With HSE06 hybrid DFT, we obtain for AgUF₆ in No. 132 a cell volume (Z = 2) of 252.0 Å³.

With r2SCAN+U, we obtain for Mn₄SbI₅ in No. 2 a cell volume (20 atoms) of 775.6 Å³ and a volume per atom of 38.78 Å³.

Calculations on CuI in Fm-3m with vdW-DF-cx yield a cell volume (Z = 4) of 179.0 Å³.

Calculations on Ga₅AlSb₂As₄ in No. 1 with DFT (PBE) yield a cell volume of 308.3 Å³ and a number of atoms in the cell of 12.

With r2SCAN meta-GGA, we obtain for Ag₂MoO₄ in No. 227 a cell volume (Z = 8) of 803.6 Å³.

With SevenNet-l3i5 (machine-learned potential), we obtain for SrMn2NAs in Cmcm a cell volume (Z = 4) of 327.7 Å³.

Calculations on MoPt2-type VNi₂ with DFT-LDA yield a cell volume (Z = 2) of 63.92 Å³ and a volume per atom of 10.65 Å³.

Calculations on ZrTa₃B₄ in No. 25 with PET-OMat-S (machine-learned potential) yield a cell volume of 94.87 Å³, a number of atoms in the cell of 8 and a volume per atom of 11.86 Å³.

With r2SCAN meta-GGA, we obtain for Ir2ZrSi in P63/mmc a cell volume (8 atoms) of 129.0 Å³ and a volume per atom of 16.13 Å³.

Calculations on HfTiGe₂O₈ in No. 119 with MACE-MPA-0 (machine-learned potential) yield a cell volume of 272.2 Å³ and a number of formula units Z of 2.

Calculations on SrY₂O₄ in No. 227 with r2SCAN meta-GGA yield a cell volume (Z = 8) of 937.4 Å³.

With r2SCAN+rVV10, we obtain for Mg₃Sb₂ in No. 164 a cell volume (5 atoms) of 129.6 Å³ and a volume per atom of 25.92 Å³.

With r2SCAN meta-GGA, we obtain for Bi2CdS4 in C2/m a cell volume (Z = 4) of 703.9 Å³.

Calculations on SrLaCuSi₃ in No. 65 with r2SCAN meta-GGA yield a cell volume of 525.1 Å³, a number of formula units Z of 4 and a volume per atom of 21.88 Å³.

With HSE06 hybrid DFT, we obtain for Ag₂CdHfS₂Te₂ in No. 42 a cell volume of 930.6 Å³, a number of formula units Z of 4 and a volume per atom of 29.08 Å³.

With r2SCAN+D3(BJ), we obtain for CaI2 in R-3m a cell volume (hexagonal axes, 9 atoms) of 366.5 Å³ and a volume per atom of 40.72 Å³.

With r2SCAN meta-GGA, we obtain for MgPdCu4 in F-43m a cell volume (Z = 4) of 316.3 Å³.

Calculations on FeGa₃ in No. 136 with B3LYP yield a cell volume of 259.8 Å³ and a number of atoms in the cell of 16.

Calculations on SiO2 in I41/amd with DFT (PBEsol) yield a cell volume (12 atoms) of 103.6 Å³.

With vdW-DF2, we obtain for InScAl₂N₄ in No. 8 a cell volume of 219.1 Å³ and a number of formula units Z of 2.

Calculations on InNbO3 in P4mm with HSE06 hybrid DFT yield a cell volume of 82.91 Å³, a number of formula units Z of 1 and a volume per atom of 16.58 Å³.

With PET-OMat-S+D3(BJ) (machine-learned potential), we obtain for In₂PBr in No. 31 a cell volume of 231.4 Å³ and a number of atoms in the cell of 8.

With r2SCAN meta-GGA, we obtain for Gd₂Zn₂O₅ in No. 29 a cell volume of 967.7 Å³ and a number of formula units Z of 8.

With DFT (PBEsol), we obtain for CdZn₃Se₄ in No. 38 a cell volume of 401.7 Å³ and a number of formula units Z of 2.